{"compound": "Co₃Al₃Si", "space_group": "R-3m", "method": "DFT-r2SCAN", "Raman efficiency dS/dΩ of the most intense line [×10⁻⁹ per cm per sr]": 0, "Raman efficiency summed over all modes [×10⁻⁹ per cm per sr]": 0}